With r2SCAN+U, we obtain for WOF3 (P212121, orthorhombic) a Pugh's ductility index (B/G) of 1.39, a longitudinal speed of sound of 3.34 km/s, a transverse sound velocity of 2.02 km/s, a v_m of 2.24 km/s, a Debye temperature (Θ_D) of 283 K and a lower limit of lattice thermal conductivity of 0.74 W/(m·K). Calculations on Zr4CuGa3 (Pmm2, orthorhombic) with DFT-r2SCAN (remark: metallic, and in good metals electrons carry most of the heat) yield a Pugh's ductility index (B/G) of 2.04, a longitudinal speed of sound of 5.39 km/s, a transverse sound velocity of 2.94 km/s, a v_m of 3.27 km/s, a Debye temperature (Θ_D) of 366 K and a lower limit of lattice thermal conductivity of 0.88 W/(m·K). Calculations on Ag2NiGaF8 (P2/m, monoclinic) with r2SCAN+U yield a Pugh's ductility index (B/G) of 3.03, a longitudinal speed of sound of 3.49 km/s, a transverse sound velocity of 1.67 km/s, a v_m of 1.88 km/s, a Debye temperature (Θ_D) of 236 K and a lower limit of lattice thermal conductivity of 0.67 W/(m·K). With DFT-r2SCAN, we obtain for La3AsO3 (C2/m, monoclinic) a Pugh's ductility index (B/G) of 2.85, a longitudinal speed of sound of 4.62 km/s, a transverse sound velocity of 2.26 km/s, a v_m of 2.53 km/s, a Debye temperature (Θ_D) of 273 K and a lower limit of lattice thermal conductivity of 0.66 W/(m·K). With DFT-r2SCAN, we obtain for VIrGa (P-62m, hexagonal) (remark: metallic, and in good metals electrons carry most of the heat) a Pugh's ductility index (B/G) of 2.19, a longitudinal speed of sound of 5.23 km/s, a transverse sound velocity of 2.78 km/s, a v_m of 3.11 km/s, a Debye temperature (Θ_D) of 384 K and a lower limit of lattice thermal conductivity of 1.0 W/(m·K). Calculations on zinc blende gallium bismuthide with r2SCAN+rVV10 (remark: metallic, and in good metals electrons carry most of the heat) yield a Pugh's ductility index (B/G) of 1.84, a longitudinal speed of sound of 3.25 km/s, a transverse sound velocity of 1.83 km/s, a v_m of 2.03 km/s, a Debye temperature (Θ_D) of 192 K and a lower limit of lattice thermal conductivity of 0.38 W/(m·K). Calculations on ordered SrTe0.8Se0.2 (I4/mmm, tetragonal) with r2SCAN+rVV10 yield a Pugh's ductility index (B/G) of 1.56, a longitudinal speed of sound of 3.84 km/s, a transverse sound velocity of 2.26 km/s, a v_m of 2.51 km/s, a Debye temperature (Θ_D) of 226 K and a lower limit of lattice thermal conductivity of 0.43 W/(m·K). With r2SCAN+rVV10, we obtain for C10H8CoN8O2 (P-1, triclinic) a Pugh's ductility index (B/G) of 1.97, a longitudinal speed of sound of 4.43 km/s, a transverse sound velocity of 2.44 km/s, a v_m of 2.72 km/s, a Debye temperature (Θ_D) of 375 K and a lower limit of lattice thermal conductivity of 1.1 W/(m·K). With DFT-r2SCAN, we obtain for CaAl2As2 (R-3m, rhombohedral) a Pugh's ductility index (B/G) of 1.45, a longitudinal speed of sound of 5.94 km/s, a transverse sound velocity of 3.56 km/s, a v_m of 3.94 km/s, a Debye temperature (Θ_D) of 411 K and a lower limit of lattice thermal conductivity of 0.89 W/(m·K). With DFT-r2SCAN, we obtain for ScPd5 (P-62m) (remark: metallic, and in good metals electrons carry most of the heat) a Pugh's ductility index (B/G) of 3.23, a longitudinal speed of sound of 4.77 km/s, a transverse sound velocity of 2.23 km/s, a v_m of 2.51 km/s, a Debye temperature (Θ_D) of 300 K and a lower limit of lattice thermal conductivity of 0.83 W/(m·K). Calculations on NiAl2GeO6 (R3, rhombohedral) with r2SCAN+U yield a Pugh's ductility index (B/G) of 1.77, a longitudinal speed of sound of 8.97 km/s, a transverse sound velocity of 5.09 km/s, a v_m of 5.66 km/s, a Debye temperature (Θ_D) of 809 K and a lower limit of lattice thermal conductivity of 2.5 W/(m·K). With DFT-r2SCAN, we obtain for Li2Cu2TeO6 (C2/m, monoclinic) a Pugh's ductility index (B/G) of 1.63, a longitudinal speed of sound of 5.26 km/s, a transverse sound velocity of 3.06 km/s, a v_m of 3.39 km/s, a Debye temperature (Θ_D) of 458 K and a lower limit of lattice thermal conductivity of 1.3 W/(m·K). With DFT-r2SCAN, we obtain for Sc3RhIn2AlGe2 (Amm2, orthorhombic) (remark: metallic, and in good metals electrons carry most of the heat) a Pugh's ductility index (B/G) of 1.60, a longitudinal speed of sound of 5.48 km/s, a transverse sound velocity of 3.20 km/s, a v_m of 3.55 km/s, a Debye temperature (Θ_D) of 396 K and a lower limit of lattice thermal conductivity of 0.93 W/(m·K). With DFT-r2SCAN, we obtain for Zn2GeS4 (I-42m) a Pugh's ductility index (B/G) of 1.73, a longitudinal speed of sound of 4.77 km/s, a transverse sound velocity of 2.72 km/s, a v_m of 3.03 km/s, a Debye temperature (Θ_D) of 325 K and a lower limit of lattice thermal conductivity of 0.74 W/(m·K). With DFT-r2SCAN, we obtain for TiFeSi (Amm2, orthorhombic) (remark: metallic, and in good metals electrons carry most of the heat) a Pugh's ductility index (B/G) of 1.59, a longitudinal speed of sound of 7.25 km/s, a transverse sound velocity of 4.24 km/s, a v_m of 4.70 km/s, a Debye temperature (Θ_D) of 593 K and a lower limit of lattice thermal conductivity of 1.6 W/(m·K). Calculations on Mg6PdSn2 (P-62m, hexagonal) with DFT-r2SCAN (remark: metallic, and in good metals electrons carry most of the heat) yield a Pugh's ductility index (B/G) of 2.28, a longitudinal speed of sound of 4.43 km/s, a transverse sound velocity of 2.33 km/s, a v_m of 2.60 km/s, a Debye temperature (Θ_D) of 280 K and a lower limit of lattice thermal conductivity of 0.66 W/(m·K).